Simulation summary

Calculations on Co2LaSiGe (I4mm) with PET-OMat-S (machine-learned potential) yield a unit cell volume (10 atoms) of 167.0 Å³ and a volume per atom of 16.70 Å³.
Calculations on AlRhRuNb (P4mm) with PET-OMat-S (machine-learned potential) yield a conventional cell volume of 59.53 Å³, a number of formula units Z of 1 and a volume per atom of 14.88 Å³.